{"formula": "U2Ir3Si5", "sg": "Ibam", "xc": "DFT-r2SCAN", "unit cell volume [Å³]": 671.2, "number of atoms in the cell": 40}